Y4S3O4 [No. 38], P = 1.5 GPa
functional: r²SCAN
calculated band gap E_g: 2.46 eV

ScWN3 [No. 161], O-on-N substitution
functional: r²SCAN with HSE06 band edges
E(+/0) - E_VBM: 2.44 eV
E_CBM - E(+/0): 0.00 eV

Pd4CuZn3 [No. 139]
functional: r²SCAN
remark: elastically unstable
elastic constant C11: 265 GPa
elastic constant C12: 76.3 GPa
elastic constant C13: 145 GPa
elastic constant C33: 216 GPa
elastic constant C44: 86.0 GPa
elastic constant C66: -24.8 GPa

HfMoN [No. 129]
functional: HSE06
calculated band gap E_g: 0.00 eV

CrB (021)/BaNiO3 (10-10)
functional: r²SCAN+rVV10
remark: this method failed a lab check: work of separation
ideal work of separation: 2.81 J m⁻²

AlSiPo [No. 166]
functional: HSE06
calculated band gap E_g: 1.33 eV

Ni2TiS4 [No. 12]
functional: r²SCAN
V/N: 16.1 Å³ per atom

Mn7Ga2O6 [No. 12]
functional: r²SCAN
ρ: 5.592 g/cm3
average distance from each atom to its closest neighbor: 2.072 Å
cell parameter a: 17.40 Å
cell parameter along the b axis: 2.960 Å
c-axis length: 7.406 Å
interaxial angle β in the conventional cell: 105.1 deg